DFT results

[DFT-r2SCAN] CoAu3 (No. 139) (remark: not the ground state): unit cell volume (Z = 2) = 129.8 Å³
[DFT-r2SCAN] Hf11N12 (P-1): unit cell volume (23 atoms) = 274.8 Å³, volume per atom = 11.95 Å³
[DFT (LDA)] Sc3In2AlN6 (No. 164): unit cell volume (12 atoms) = 131.2 Å³
[r²SCAN+U] RbFe(SO4)2 (No. 147): unit cell volume = 171.0 Å³, number of atoms in the cell = 12